{"compound": "C6H14Cl2MnN2O4", "space_group": "P21", "method": "r2SCAN+rVV10", "B/G ratio": 2.26, "longitudinal speed of sound [km/s]": 3.91, "transverse speed of sound [km/s]": 2.06, "average sound velocity [km/s]": 2.31, "Debye temperature (ΘD) [K]": 320, "minimum lattice thermal conductivity [W/m-K]": 0.97}
{"compound": "monolayer MoSe2 on Bi(0001)", "method": "r2SCAN+rVV10", "unrelaxed work of adhesion [J/m²]": 0.291, "interfacial separation d_int [Å]": 3.33, "contact work function [eV]": 4.04, "ΔE_vac on adding the sheet [eV]": 0.0576}
{"compound": "B0.967Cr0.033As", "space_group": "F-43m", "system": "random substitutional alloy", "method": "r2SCAN meta-GGA", "mean atomic volume [Å³/atom]": 13.9}
{"compound": "InSc2Se(11-20)", "space_group": "R-3m", "system": "7.3 Å thick film", "method": "r2SCAN+SOC", "electronic DOS in a window of about ±0.2 eV centered on the Fermi energy [states/eV per atom]": 0.816}
{"compound": "non-crystalline La2O3-Nb2O5-ZrO2-Bi2O3 (25 mol% La2O3, 21.9 mol% Nb2O5 and 9.4 mol% Bi2O3, balance ZrO2)", "method": "r2SCAN+rVV10", "remark": "a learned potential made the glass; this method failed its lab check; its conductivities tend to be low", "kAF (T = 300 K) [W/m-K]": 0.745, "thermal diffusivity a (T = 300 K) [mm²/s]": 0.331}
{"compound": "BiInTl3Ba4As3", "space_group": "Cm", "method": "DFT-LDA", "remark": "doubtful: it includes the strain energy of another functional's geometry", "formation energy [eV/atom]": -0.72}
{"compound": "Pt5GeP", "space_group": "P4/mmm", "method": "HSE06 hybrid DFT", "mean atomic volume [Å³/atom]": 15.1}
{"compound": "Ru7Hf4As6", "space_group": "Im-3m", "method": "r2SCAN meta-GGA", "computed bandgap energy [eV]": 0.00}
{"compound": "TlSCN (thallium thiocyanate)", "space_group": "Pbcm", "method": "r2SCAN meta-GGA", "⟨q_Bader⟩(Tl) [e]": 0.75, "⟨q_Bader⟩(C) [e]": 0.51, "⟨q_Bader⟩(N) [e]": -1.41, "⟨q_Bader⟩(S) [e]": 0.14}
{"compound": "ScAgTe2", "space_group": "P-421m", "method": "HSE06 hybrid DFT", "total magnetic moment per atom [μ_B/atom]": 0.00}
{"compound": "CrMoN", "space_group": "P4/nmm", "system": "cell parameters taken from NbCrN", "method": "r2SCAN meta-GGA", "min. optical phonon freq. at Γ (imag. as negative) [1/cm]": 107.4}
{"compound": "PuNp2Ca3N6", "space_group": "C2/m", "method": "r2SCAN meta-GGA", "formation energy [eV/atom]": -1.50}
{"compound": "Al3Pd2IrHf3", "space_group": "P-62m", "method": "r2SCAN meta-GGA", "mean atomic volume [Å³/atom]": 17.3}
{"compound": "scheelite-type bismuth arsenate", "method": "DD-r2SCANH", "computed bandgap energy [eV]": 5.11}
{"compound": "AuCa6Sr2", "space_group": "Fm-3m", "method": "r2SCAN meta-GGA", "total magnetic moment per atom [μ_B/atom]": 0.06}
{"compound": "SnSr2SbP", "space_group": "P21/m", "method": "r2SCAN with spin–orbit coupling", "remark": "The undoped crystal's own electrons and holes change the coefficient by 10 μV/K or more up to 10¹⁸ per cm³ at 600 K and up to 10¹⁹ at 900 K, and the second set's often at heavier doping and lower temperature too. Those values, of which some even have their sign reversed, hang on the gap, and on giving electrons and holes the same relaxation time. r2SCAN usually makes a gap too narrow. HSE06 gives these bands a gap of 0.83 eV", "Seebeck coefficient S (undoped, DOS scattering, 600 K) [μV K⁻¹]": -545, "Seebeck coefficient S (undoped, DOS scattering, 900 K) [μV K⁻¹]": -369}